DFT results

Q: What does r²SCAN give for cubic Nd3Cu3Bi4 [No. 220]?
A: The unit cell volume is 984.8 Å³, the number of formula units Z is 4 and the volume per atom is 24.62 Å³.

Task: estimate the r²SCAN result for Na2MgSnBr6 [R3].
Answer: cell volume (hexagonal axes) 894.6 Å³, number of formula units Z 3 and volume per atom 29.82 Å³

Task: estimate the SevenNet-l3i5+D3(BJ) (machine-learned potential) result for ferroelectric lithium metatantalate.
Answer: unit cell volume (hexagonal axes, 30 atoms) 318.8 Å³

Q: What does r²SCAN+U give for tetragonal Ca8ZnCo3Si8O28 [No. 81]?
A: The unit cell volume (48 atoms) is 612.5 Å³ and the volume per atom is 12.76 Å³.